Computed values

Calculations on Te on the Cd site in Cd3BeTe4 (P-43m, #215) with DD-RSH-CAM (remark: further charges may be stable) yield a (+2/+1) defect level above the top of the valence band of 0.36 eV, a (+2/+1) defect level below the bottom of the conduction band of 2.09 eV, a (+1/0) defect level above the top of the valence band of 0.63 eV, a (+1/0) defect level below the bottom of the conduction band of 1.82 eV, a (0/-2) defect level above the top of the valence band of 1.61 eV and a (0/-2) defect level below the bottom of the conduction band of 0.84 eV. Calculations on Cl on O's site in α-SnO (P4/nmm) with r2SCAN+rVV10 with HSE06 band edges (remark: further charges may be stable) yield a (+1/0) defect level above the top of the valence band of 0.26 eV and a (+1/0) defect level below the bottom of the conduction band of 0.01 eV.